1. Ge8Se7S (P-1), N on S's site: HSE06 hybrid DFT (remark: further charges may be stable) ZPL of the conduction-band-to-defect transition (initial charge state 0) 1.24 eV, relaxation energy E_rel (electron capture, initial charge 0) 0.31 eV, ⟨ħω⟩ (e⁻ capture, initial q = 0) 36 meV, lower-bound Huang-Rhys factor for capture of an electron by the defect with charge 0 8.6, classical barrier for nonradiative electron capture in the 0 charge state 0.70 eV, peak emission energy Eem for electron capture at charge 0 (if radiative) 0.93 eV
2. Ni₉GaSb₂ (P4/mmm): r2SCAN meta-GGA bandwidth of hyperbolic dispersion 0.00 eV, average interband ε₂ between 800 and 2500 nm 54
3. La2ZnPdO6 (P21/c), at 300 K: r2SCAN meta-GGA cutoff frequency for 50% of the phonon heat transport 51 cm-1, cutoff frequency for 90% of the phonon heat transport 167 cm-1
4. film of Ti₂O(0001) (P3̄m1) on CaMg₂As₂(0001) (P3̄m1): r2SCAN+rVV10 minimum distance across the interface d_min 2.68 Å, interface dipole (ID) 2.25 eV
5. FePt2Au (R-3m): r2SCAN + SOC orbital contribution to the Fe magnetic moment with spins oriented along the c axis 0.074 Bohr magnetons
6. NaLi₄NBr₂ (R3̄m): r2SCAN meta-GGA atomic volume 16.3 Å³ per atom
7. K₃YAs₂S₈ (C2/c): r2SCAN+rVV10 ΔE_hull 0.0 meV atom⁻¹, E_coh 3.78 eV per atom, theoretical density 2.72 g/cm³
8. Sc₂TiO₅ (Pnma): r2SCAN meta-GGA √⟨u_a²⟩ of Sc at 298 K 0.078 Å, root-mean-square displacement of scandium atoms along b at 298 K 0.079 Å, rms displacement of Sc along c at 298 K 0.103 Å, √⟨u_a²⟩ of Ti at 298 K 0.071 Å, root-mean-square displacement of titanium atoms along b at 298 K 0.053 Å, rms displacement of Ti along c at 298 K 0.079 Å
9. amorphous 61MgO–39SiO₂ (mol%): a learned potential mass per unit volume 2.744 g/cm³, atomic density 82.263 atoms/nm³, mean cation co-ordination number 4.519
10. Ba₄In₂Se₂S₅ (P4/mbm): r2SCAN+rVV10 shifted to the HSE06 gap n∞ 2.33, high-frequency dielectric constant ε∞ 5.43, index of refraction at 589 nm 2.45, double refraction at long wavelengths 0.084, birefringence Δn at 589 nm 0.104, V-number 14
11. Te2SO7 (Pmn21): Boltzmann equation in r2SCAN+rVV10 wave-like tunneling fraction of the lattice thermal conductivity at room temperature from the Boltzmann transport equation with r2SCAN 15.00 %, lattice thermal conductivity anisotropy ratio κ_max/κ_min at room temperature (BTE, r2SCAN) 1.40, 300 K lattice thermal conductivity (LTC) in the lowest-κ direction from r2SCAN Boltzmann transport calculations 1.49 W/(m K), average phonon broadening relative to mode frequency at room temperature from the BTE with the r2SCAN functional 3.10 %, isotropically averaged lattice contribution to the thermal conductivity at room temperature (vdW-corrected r2SCAN) 1.74 W/(m K)
12. Ag₂CdGeS₄ (Pmn2₁): ensemble Monte Carlo (on r2SCAN's valleys corrected by HSE06) drop in electron drift velocity from its peak to its value at twice the peak field 28 %, maximum of the electron velocity–field curve 1.73 10⁷ cm/s, field strength at which the electron drift velocity rises to 90% of its maximum 37 kV/cm, electron drift mobility in the field direction from Monte Carlo simulation 540 cm²/(V s), field strength at which the electron drift velocity vd peaks 49 kV/cm, average electron energy at 100 kV/cm 0.698 eV
13. Sr2SiO4 (P21/m): r2SCAN meta-GGA ΔE_hull 97 meV atom⁻¹, E_coh 6.00 eV per atom, theoretical density 4.43 g/cm³ [experiment: Sr2SiO4 (orthorhombic, Pnma): density = 4.5 g/cm³ (298 K)]
14. ScNi₄Ir (F4̄3m): r2SCAN meta-GGA Im ε_inter at ħω = 0.5 eV 70, Im ε_inter at ħω = 0.75 eV 75, Im ε_inter at ħω = 1 eV 57, Im ε_inter at ħω = 1.25 eV 45, Im ε_inter at ħω = 1.5 eV 42, Im ε_inter at ħω = 2 eV 23
15. BaSrAlTaO₆ (F4̄3m): HSE06 hybrid DFT bulk modulus K at the HSE06 level 182 GPa, shear modulus calculated with the HSE06 hybrid functional 111 GPa, elastic modulus E at the HSE06 level 277 GPa
16. Ni(NH₃)₂C₂O₄ (C2/c): the RPA on the spins' coupling (on r2SCAN+U's orbitals) energy of antiparallel relative to parallel spins in the random phase approximation -7 meV per magnetic atom
17. CdAl₄As₄S (R3m): r2SCAN meta-GGA ΔEf -0.68 eV per atom
18. La₂ScHfPt₂ (Ibam): r2SCAN meta-GGA Bader partial charge averaged over La sites 1.17 e, Bader partial charge averaged over Sc sites 1.52 e, Bader partial charge averaged over Hf sites 1.49 e, Bader partial charge averaged over Pt sites -2.67 e
19. AuGe (P6₃/mmc): r2SCAN meta-GGA Au 5d PDOS per atom integrated over occupied states 9.5, centre of gravity of the occupied Au 5d states with respect to the Fermi energy -5.31 eV, Ge 4s PDOS per atom integrated over occupied states 1.8, centre of gravity of the occupied Ge 4s states with respect to the Fermi energy -8.30 eV, Ge 4p PDOS per atom integrated over occupied states 2.7, centre of gravity of the occupied Ge 4p states with respect to the Fermi energy -3.73 eV
20. Sr₃In₂Ga₃ (Cmcm): r2SCAN meta-GGA bulk elastic modulus 41 GPa
21. NdCrGe₃ (P6₃/mmc): r2SCAN meta-GGA Nd 5d PDOS per atom integrated over occupied states 2.2, centre of gravity of the occupied Nd 5d states with respect to the Fermi energy -3.70 eV, Cr 3d PDOS per atom integrated over occupied states 5.2, centre of gravity of the occupied Cr 3d states with respect to the Fermi energy -2.44 eV, Ge 4s PDOS per atom integrated over occupied states 1.4, centre of gravity of the occupied Ge 4s states with respect to the Fermi energy -9.30 eV
22. Ba₆SnNb₄O₁₈ (R3̄m), Nd(Ba) center, Wyckoff 6c, x = 0, y = 0, z = 0.09: r2SCAN with HSE06 band edges (remark: further charges may be stable) zero-phonon line energy E_ZPL for capture of a hole by the defect with charge 0 3.98 eV, structural relaxation energy after a defect of charge 0 captures a hole 0.88 eV, mean phonon energy of the q → q + 1 hole-capture transition with q = 0 79 meV, lower bound on the HR factor for hole capture at charge 0 11.2, classical activation barrier to radiationless hole capture at a centre of charge 0 2.73 eV, peak emission energy Eem for hole capture at charge 0 (if radiative) 3.10 eV
23. Ra₂SrReO₆ (R3̄): r2SCAN meta-GGA minimum rhenium–oxygen bond distance d_min 1.92 Å, minimum strontium–oxygen bond distance d_min 2.42 Å, minimum radium–oxygen bond distance d_min 2.93 Å
24. alpha-titanium nitride iodide, V(I) center: HSE06 hybrid DFT charge-state transition level (+1/0) referenced to the VBM 0.55 eV, charge-state transition level (+1/0) under the CBM 0.00 eV